Compound & Symmetry & Functional & Remark & Formation energy from the elements [eV per atom] \\
\hline
Cu6Zn5Si & Cmmm & DFT (r2SCAN) & - & -0.07 \\
Ag₆Al & C2/m & r2SCAN+SOC & doubtful: it includes the strain energy of another functional's geometry & -0.02 \\
Mg₂NbN₃ & C2/c & DFT (r2SCAN) & - & -1.21 \\
Au₂PtIn & I4̄m2 & DFT (r2SCAN) & - & -0.22 \\